DFT results

Fe15Pd (space group Pm-3m) was studied in DFT-r2SCAN, where its maximum local moment m_max equals 2.88 Bohr magnetons, its magnetization equals 2.48 T, its abs((N_↑ − N_↓)/(N_↑ + N_↓)) at E_F equals 65 % and its ferromagnetic stabilization energy relative to the lowest competing magnetic order equals 166 meV per magnetic atom.

Co3Ga4Li (space group Im-3m) was studied in DFT-r2SCAN, where its maximum local moment m_max equals 0.92 Bohr magnetons, its magnetization equals 0.00 T, its abs((N_↑ − N_↓)/(N_↑ + N_↓)) at E_F equals 0.00 % and its ferromagnetic stabilization energy relative to the lowest competing magnetic order equals -5 meV per magnetic atom.

LaS4V (space group P-1) was studied in r²SCAN+rVV10, where its maximum local moment m_max equals 1.66 Bohr magnetons and its ferromagnetic stabilization energy relative to the lowest competing magnetic order equals -8 meV per magnetic atom.

Cu2NZr4 (space group Fd-3m) was studied in DFT-r2SCAN (remark: the magnetic order is undecided), where its maximum local moment m_max equals 0.11 Bohr magnetons, its magnetization equals 0.11 T and its abs((N_↑ − N_↓)/(N_↑ + N_↓)) at E_F equals 20 %.

Within DFT-r2SCAN, MnSi2Sr (space group Cmcm) is found to have a maximum local moment m_max of 3.71 Bohr magnetons, a magnetization of 0.00 T, an abs((N_↑ − N_↓)/(N_↑ + N_↓)) at E_F of 0.00 % and a ferromagnetic stabilization energy relative to the lowest competing magnetic order of -145 meV per magnetic atom.

Ni3HfO5 (space group Cm) was studied in r²SCAN+U, where its maximum local moment m_max equals 1.66 Bohr magnetons, its magnetization equals 0.00 T and its ferromagnetic stabilization energy relative to the lowest competing magnetic order equals -60 meV per magnetic atom.

Ca2Ni7ZnP3 (space group I-4m2) was studied in DFT-r2SCAN (remark: the magnetic order is undecided), where its maximum local moment m_max equals 0.23 Bohr magnetons, its magnetization equals 0.00 T, its abs((N_↑ − N_↓)/(N_↑ + N_↓)) at E_F equals 0.00 % and its ferromagnetic stabilization energy relative to the lowest competing magnetic order equals -2 meV per magnetic atom.

Within DFT-r2SCAN, AgAl2Fe (space group P4/mmm) is found to have a maximum local moment m_max of 1.48 Bohr magnetons, a magnetization of 0.00 T, an abs((N_↑ − N_↓)/(N_↑ + N_↓)) at E_F of 0.00 % and a ferromagnetic stabilization energy relative to the lowest competing magnetic order of -92 meV per magnetic atom.